Simulation summary

r2SCAN meta-GGA gives La5Al2Bi (I4/mcm) a net spin magnetic moment including spin–orbit interaction of 0.96 μB per formula unit.

r2SCAN meta-GGA gives tetragonal Cr5S4 (I4/m, no. 87) a product of resistivity and electron mean free path along the least favourable axis of 45.0 ×10⁻¹⁶ Ω m².

r2SCAN meta-GGA gives monoclinic Hf8C4N3 (C2/m, no. 12) a magnetic moment of 0.0 μB/atom.

r2SCAN meta-GGA predicts that KNa2AgO2 (Pnnm) has a b-axis electron effective mass of 0.86 m_e, an electron effective mass along c of 1.1 m_e and an effective electron mass in the a direction of 1.2 m_e.

r2SCAN meta-GGA predicts that tetragonal TiNb2Si2 (P4/mbm, no. 127) has a wavelength of the reflectance dip of 480 nm and a reflectivity at the bottom of the spectral dip of 45 %.

r2SCAN meta-GGA gives orthorhombic RhPtZn6 (Pmm2, no. 25) a color coordinate L* of 81, a CIELAB a* of 0.00, a b* of 8 and a CIE 1976 a,b chroma of 8.

r2SCAN+rVV10 predicts that Ge–Se–S glass (39 at.% Ge, 33 at.% Se and 28 at.% S) (remark: a learned potential made the glass) has a volumetric mass density of 3.856 g/cm^3, a Young modulus of 22.049 GPa, an average coordination number of 2.737, a mean bond length of 2.338 Å and an energy of formation ΔEf of -0.216 eV/atom.

r2SCAN meta-GGA predicts that MnIrGa (I-4m2) has a bulk modulus of 137 GPa.